{"formula": "LaAgTa₂O₇", "sg": "I-4m2", "xc": "DFT (r2SCAN)", "energy above hull [meV/atom]": 57, "cohesive energy [eV/atom]": 6.76, "density [g/cm³]": 7.37, "formation energy with spin-orbit coupling [eV/atom]": -2.879}
{"formula": "YbLu₂Po₄", "sg": "P2/m", "xc": "r2SCAN+rVV10", "permittivity at 633 nm (ε1)": 12, "permittivity at 633 nm (ε2)": 1.1}